First-principles data

crystal & symmetry & case & method & remark & result \\
\hline
rhombohedral HgCd4SeTe4 & No. 160 & +1.5% isotropic strain within the (0001) plane & SevenNet-l3i5 (machine-learned potential) & - & frequency of the lowest Γ-point optical mode (negative values denote imaginary frequencies) 18.44 1/cm \\
tetragonal Li7O2Cl3 & No. 139 & - & r2SCAN meta-GGA & - & frequency of the lowest Γ-point optical mode (negative values denote imaginary frequencies) 104.8 1/cm; mean clamped-ion dielectric constant 2.909; directionally averaged long-wavelength refractive index 1.706; birefringence Δn (ne − no) -0.004 \\
trigonal HfZrS3Te & No. 156 & +1.5% biaxial strain in (0001), no Poisson relaxation & r²SCAN+D3(BJ) & - & frequency of the lowest Γ-point optical mode (negative values denote imaginary frequencies) 23.27 1/cm \\
tetragonal intermetallic Ta3Cu2 & No. 139 & - & DFT (PBEsol) & - & frequency of the lowest Γ-point optical mode (negative values denote imaginary frequencies) 98.48 1/cm \\
orthorhombic Zr2TiSiO8 & No. 44 & - & DFT (PBEsol) & - & frequency of the lowest Γ-point optical mode (negative values denote imaginary frequencies) -61.63 1/cm; mean clamped-ion dielectric constant 5.547; directionally averaged long-wavelength refractive index 2.355 \\
orthorhombic intermetallic PtPdAgIn & No. 47 & - & MACE-MPA-0 (machine-learned potential) & - & frequency of the lowest Γ-point optical mode (negative values denote imaginary frequencies) 79.59 1/cm \\
Pb2CoZnO2Se2 & P3m1 & - & r2SCAN meta-GGA & not the ground state & frequency of the lowest Γ-point optical mode (negative values denote imaginary frequencies) 31.46 1/cm \\
scheelite-type lutetium vanadate & - & +2.4% isotropic strain within the (110) plane & r2SCAN meta-GGA & - & frequency of the lowest Γ-point optical mode (negative values denote imaginary frequencies) 100.1 1/cm; mean clamped-ion dielectric constant 4.772; directionally averaged long-wavelength refractive index 2.184 \\